DFT results

Formula	Symmetry	Functional	Remark	Result
TiGeSi	Cmmm, no. 65	HSE06	-	cell volume V (Z = 4) 179.8 Å³
TiNiAl2	P4/mmm, no. 123	r2SCAN	-	unit cell volume (Z = 1) 56.00 Å³
pyrochlore AgSbO3	-	r2SCAN	-	conventional cell volume 1083 Å³; number of atoms in the cell 80
ZrSe3	Cmcm, no. 63	rev-vdW-DF2	-	cell volume V 385.7 Å³; number of formula units Z 4
GaAl3BSb5	R3m, no. 160	SevenNet-l3i5 (machine-learned potential)	-	conventional cell volume (hexagonal axes) 826.0 Å³; number of atoms in the cell 30
H4GeNBr3	R3, no. 146	rev-vdW-DF2	doubtful: it relaxed to a cell whose proportions differ from the given one's by over 8%	unit cell volume (hexagonal axes, Z = 3) 515.7 Å³
BaLaCd10	Pmmm	PBEsol	-	cell volume 299.0 Å³; number of atoms in the cell 12
ZrPtGa	P-62m	r2SCAN	-	conventional cell volume 158.4 Å³; number of atoms in the cell 9
BaCu4S3	Cmcm	r2SCAN+rVV10	-	unit cell volume (32 atoms) 564.2 Å³
SrTiO3	P4mm, no. 99	revPBE+U	-	cell volume V 62.96 Å³; number of formula units Z 1
C13H8AuN3S2	C2, no. 5	r2SCAN+rVV10	-	volume of the unit cell 1281 Å³; number of atoms in the cell 108; volume per atom 11.86 Å³
TeSe	P4/mmm, no. 123	PET-OMAD-S (machine-learned potential)	-	unit cell volume (2 atoms) 52.50 Å³
CsRuIr3As4	Pma2, no. 28	r2SCAN	-	cell volume V 492.5 Å³; number of atoms in the cell 18
Y2InP	R-3m, no. 166	r2SCAN+rVV10	-	conventional cell volume (hexagonal axes, 12 atoms) 312.0 Å³; volume per atom 26.00 Å³
zinc-blende BP	-	LDA	-	unit-cell volume (8 atoms) 92.23 Å³
CsAg2I3	P-4m2	r2SCAN+rVV10	-	unit cell volume 230.2 Å³; number of formula units Z 1